[r²SCAN+rVV10] BCNdSe (Cmce): cell volume V = 501.8 Å³, number of atoms in the cell = 32
[rev-vdW-DF2] Zr7SnMo16O64 (C2/m): cell volume V (Z = 2) = 2737 Å³
[PBE] RbYS2 (R-3m): unit cell volume (hexagonal axes) = 332.2 Å³, number of formula units Z = 3
[r2SCAN] BCO6V2 (P2/c): unit-cell volume = 191.4 Å³, number of formula units Z = 2
[r2SCAN] Ge3Ni12W (P4/mmm): cell volume V = 179.2 Å³, number of atoms in the cell = 16
[r2SCAN] Si3Ti3V2 (P63/mcm): cell volume V (Z = 2) = 228.6 Å³
[r2SCAN] cubic perovskite lanthanum titanium trioxide: unit cell volume = 60.85 Å³, number of atoms in the cell = 5, volume per atom = 12.17 Å³
[r2SCAN] titanium diselenide (Pca21): volume of the conventional unit cell = 245.8 Å³, number of atoms in the cell = 12, volume per atom = 20.48 Å³
[MACE-MPA-0 (machine-learned potential)] Cu2GaSr (C2/m): unit cell volume (8 atoms) = 173.1 Å³
[SevenNet-l3i5 (machine-learned potential)] Mo3Nb4Ni2 (P-3m1): cell volume V = 143.6 Å³, number of formula units Z = 1
[r2SCAN] BiKO6Ti2 (Fm-3m): unit cell volume = 471.4 Å³, number of formula units Z = 4, volume per atom = 11.79 Å³
[r2SCAN] Au3HP4Si4 (P63mc): volume of the conventional unit cell = 487.0 Å³, number of atoms in the cell = 24